DFT results

compound  space group  theory  result
Sr7CaMnTi7O24  R3m  r2SCAN+U  energy above hull 10 meV/atom; density 5.03 g/cm³
Hf₂Zr₃Ga₃  No. 193  r2SCAN  calculated band gap 0.00 eV
C₁₀H₈BrN  No. 14  r2SCAN+rVV10  energy of formation -0.01 eV/atom
InGaS3  Cmc21  r2SCAN+rVV10  exfoliation energy 16.3 meV/Å²; exfoliation energy 38 meV/atom; layer ionisation energy 7.12 eV; layer electron affinity 4.48 eV